Calculated properties

* SnGeAs2 [I-42d]: PET-OMat-S (machine-learned potential) (remark: doubtful: it relaxed to a cell whose proportions differ from the given one's by over 8%) cell volume 423.7 Å³, number of formula units Z 4
* β-cristobalite silicon(IV) oxide [I-42d]: BEEF-vdW cell volume 181.2 Å³, number of atoms in the cell 12
* In4Se3S2 [C2/m]: BEEF-vdW cell volume 472.5 Å³, number of atoms in the cell 18, volume per atom 26.25 Å³
* ordered Sb2Se1.5Te1.5 [C2/m]: MACE-MPA-0 (machine-learned potential) cell volume 638.8 Å³, number of atoms in the cell 20
* C6H21GaN3P [Cc]: r2SCAN+D3(BJ) cell volume 1107 Å³, number of atoms in the cell 128, volume per atom 8.648 Å³
* NaAsSeTe [R3m]: DFT-PBEsol cell volume (hexagonal axes, 12 atoms) 302.9 Å³
* NaTiF4 [Fdd2]: r2SCAN+U cell volume (Z = 8) 629.3 Å³
* RbNbOCl4 [C2]: r2SCAN+rVV10 cell volume (Z = 2) 343.1 Å³
* Ta5Ge3 [I4/mcm]: RPBE cell volume (32 atoms) 546.6 Å³
* CrCo [Pnma]: MEAM (force field) cell volume (8 atoms) 90.64 Å³
* Ti3TaIn2C2 [P3m1]: HISS+SOC cell volume (Z = 1) 117.9 Å³
* chalcopyrite copper aluminium disulphide: DFT (LDA) cell volume 282.2 Å³, number of atoms in the cell 16
* inverse Heusler Mn2RuSn: PET-OMat-S (machine-learned potential) cell volume 246.7 Å³, number of atoms in the cell 16
* lacunar spinel GaV4Se8 [F-43m]: r2SCANh cell volume (Z = 4) 1101 Å³, volume per atom 21.17 Å³
* magnesium metagermanate [C2/m]: DFT-PBEsol cell volume 202.8 Å³, number of formula units Z 4
* potassium nickel phosphate [Pna2_1]: r2SCAN+U cell volume (28 atoms) 389.5 Å³
* CsRb3P2Br10 [Pmm2]: r2SCAN+D3(BJ) cell volume 566.1 Å³, number of formula units Z 1
* La2CoPtGe4 [Amm2]: SevenNet-0 (machine-learned potential) cell volume (16 atoms) 327.9 Å³
* aluminium antimonide [F-43m]: HSE06+D3 cell volume (8 atoms) 225.7 Å³
* K2SbNbO6 [Pm]: DFT-PBEsol (remark: doubtful: it relaxed to a cell whose proportions differ from the given one's by over 8%) cell volume (10 atoms) 126.6 Å³
* Pd3Au2Al [Cmmm]: PET-OMAD-S (machine-learned potential) cell volume 363.3 Å³, number of formula units Z 4
* W2Ga3 [P-1]: DFT-r2SCAN cell volume (5 atoms) 75.74 Å³
* Ge3Si2 [I4_1/amd]: optB88-vdW cell volume 451.2 Å³, number of formula units Z 4
* CaMgAsH [P4/nmm]: PET-OMAD-S (machine-learned potential) cell volume 141.4 Å³, number of atoms in the cell 8